Computed values

| crystal | symmetry | case | method | remark | result |
|---|---|---|---|---|---|
| rhombohedral MgNi4O8 | R-3m, rhombohedral | - | r²SCANh | - | cell volume per atom 10.3 A^3/atom |
| orthorhombic CsK4I5 | Immm, orthorhombic | - | r²SCAN+rVV10 | - | energy above the convex hull 21 meV per atom; cohesive energy Ec 2.87 eV/atom; volumetric mass density 3.35 g/cm3; formation energy with SOC -1.680 eV/atom |
| monoclinic SnSTe | C2, monoclinic | - | HISS | - | theoretical largest energy gap near the Fermi level 2.190 eV; theoretical E_gap (HOMO-LUMO) 2.190 eV |
| monoclinic MoAu5 | C2/m, monoclinic | - | LDA | - | density of states within about 0.4 eV of the Fermi energy 0.699 states/eV per atom; spin polarization near the Fermi level 6.55 %; largest atomic spin magnetic moment 0.361 μB |
| CsScO2 | P21/m | - | r²SCAN+rVV10 | - | formation energy from the elements -2.91 eV/atom |
| orthorhombic Hf2TaMoSi2 | Pmn21, orthorhombic | neutral Si vacancy (next to 5 Hf, 1 Mo and 3 Ta), 24-atom host supercell | r²SCAN | - | density of states within about 0.4 eV of the Fermi energy 0.435 states/eV per atom |
| SrMgZn | P21/c | - | r²SCAN | - | 450 nm reflectance 63 %; 550 nm reflectance 70 %; 633 nm reflectance 74 %; 650 nm reflectance 74 % |
| monoclinic CoPd2RuGe8 | C2, monoclinic | - | PET-OMat-S (machine-learned potential) | - | lowest optical-branch frequency at the BZ center (negative for an imaginary mode) 71.77 cm-1 |
| orthorhombic BaY3Ru | Pmma, orthorhombic | - | PBEsol | - | Debye temperature from elastic constants 211.7 K |
| monoclinic CaY4S7 | Cm, monoclinic | - | r²SCAN | signs depend on the cell's orientation | Pockels coefficient r21 0.93 pm/V; Pockels coefficient r31 0.55 pm/V; Pockels coefficient r62 0.34 pm/V; Pockels coefficient r42 0.15 pm/V |
| Mg2Rh3In2 | R-3m | - | r²SCAN | - | nearest-neighbour bond length d(Mg–Rh) 2.66 Å; nearest-neighbour bond length d(Rh–In) 2.66 Å |
| fcc Th(100)/tetragonal Sr4P2O(001) junction | - | - | r²SCAN+rVV10 | - | minimum interfacial distance 3.03 Å; interface dipole 1.58 eV |
| tetragonal Pb2In2O5 | P4/mmm, tetragonal | - | HSE06 | - | volumetric mass density 8.609 g/cm3; average distance from each atom to its closest neighbor 2.238 Å; lattice constant a 4.132 Å; mean first-shell distance at the Pb site 2.919 Å |
| rhombohedral ScNbNi2Sn2 | R3m, rhombohedral | - | r²SCAN + spin-orbit coupling | - | spin-orbit-induced spin splitting in the valence band 0.00 meV; CB spin splitting 0.00 meV; CB spin-splitting coefficient α 0.14 eV Å |
| tetragonal SrMg9Ga2 | I41/amd, tetragonal | - | r²SCAN | - | bulk modulus B0 40 GPa |
| orthorhombic RbLi2F3 | Immm, orthorhombic | - | PBEsol | - | lowest optical-branch frequency at the BZ center (negative for an imaginary mode) 96.21 cm-1 |
| monoclinic K2SrCd2S4 | C2/m, monoclinic | - | PBEsol | without LO-TO splitting | highest-frequency Γ mode without LO–TO splitting 297 cm-1 |
| amorphous Zn79Ga13In8 oxide | - | - | r²SCAN+rVV10 | a learned potential made the glass; this method failed its lab check; its conductivities tend to be low | vibrational thermal conductivity at 600 K in the Allen–Feldman model 0.840 W m⁻¹ K⁻¹ |
| orthorhombic K4SnTe2Se2 | Pnma, orthorhombic | - | r²SCAN+rVV10 | - | upper limit of the phonon spectrum 258 cm-1; ωLO,max at Γ 258 cm-1; centroid of the phonon DOS 104 cm-1; first-moment Debye temperature 199 K; max. phononic bandgap width 35 cm-1; energy of zero-point lattice vibrations 19.3 meV per atom |
| tetragonal Mn2CrO6 | P42/mnm, tetragonal | - | r²SCAN+U | - | volumetric mass density 5.12 g/cm3 |
| tetragonal ScPt4Zn3 | I4/mmm, tetragonal | - | r²SCAN | - | ωp 4.48 eV; root mean square (RMS) electron velocity on the Fermi surface 6.66 ×10⁵ m/s; ρλ 18.5 ×10⁻¹⁶ Ω m²; ħω_p,min 4.43 eV; Drude plasma energy (maximum over directions) 4.57 eV; product of resistivity and electron mean free path along the most favourable axis 16.1 ×10⁻¹⁶ Ω m² |
| Eu/CdTe(001) interface | - | - | r²SCAN with HSE06 band edges | this method failed a lab check: a barrier's change between two contacts on one III–V crystal; this method failed a lab check: a barrier's change between two nitrides or other such compounds on Si or Ge | φBn 0.08 eV; φBp 1.16 eV |
| GeP2Se6 | R3 | - | r²SCAN + spin-orbit coupling | The undoped crystal's own electrons and holes change the coefficient by 10 μV/K or more up to 10¹⁸ per cm³ at 600 K and up to 10²⁰ at 900 K, and the second set's often at heavier doping and lower temperature too. Those values, of which some even have their sign reversed, hang on the gap, and on giving electrons and holes the same relaxation time. r2SCAN usually makes a gap too narrow. HSE06 gives these bands a gap of 1.01 eV | S (undoped, 600 K) -334 uV/K; S (undoped, 900 K) -217 uV/K |
| Ag6ZnIn3 | P21/m | - | r²SCAN | - | Fermi-level density of states 0.26 per eV per atom |